First-principles data

Calculations on AsB$_4$NSb$_2$ (#160) with LDA yield a cell volume V (hexagonal axes) of 331.6 Å³ and a number of formula units Z of 3.

Calculations on PbSb2O6-type CaO$_6$Sb$_2$ (#162) with r2SCAN yield a cell volume V (Z = 1) of 120.7 Å³.

With GFN1-xTB (tight binding), we obtain for Ga4N3Sb (P3m1) a cell volume V of 129.0 Å³, a number of formula units Z of 1 and a volume per atom of 16.12 Å³.

With PBEsol, we obtain for Hf4CoZn (P4/mmm) a cell volume V of 108.0 Å³ and a number of atoms in the cell of 6.

With r2SCAN+rVV10, we obtain for BrK$_2$ORb (#123) a cell volume V (5 atoms) of 144.7 Å³.

Calculations on CuPd$_{12}$PtTaV (#71) with r2SCAN yield a cell volume V (32 atoms) of 470.2 Å³.

Calculations on SnGe4Pb7 (P3m1) with PBEsol yield a cell volume V of 327.6 Å³, a number of atoms in the cell of 12 and a volume per atom of 27.30 Å³.

Calculations on RuCoIr2Si8 (P2/m) with r2SCAN yield a cell volume V of 173.5 Å³, a number of atoms in the cell of 12 and a volume per atom of 14.46 Å³.

With r2SCAN, we obtain for PdZrTe4 (Pc) a cell volume V of 361.2 Å³ and a number of atoms in the cell of 12.

With MACE-MPA-0 (machine-learned potential), we obtain for GeLaNi (#129) a cell volume V (Z = 2) of 126.3 Å³ and a volume per atom of 21.04 Å³.

With MACE-MPA-0 (machine-learned potential), we obtain for ordered W$_{0.4}$Mo$_{0.6}$ (#12) a cell volume V of 158.3 Å³, a number of atoms in the cell of 10 and a volume per atom of 15.83 Å³.

Calculations on ordered Zr$_{0.5}$Ti$_{0.5}$O$_2$ (#12) with MACE-MPA-0+D3(BJ) (machine-learned potential) yield a cell volume V of 320.4 Å³, a number of atoms in the cell of 24 and a volume per atom of 13.35 Å³.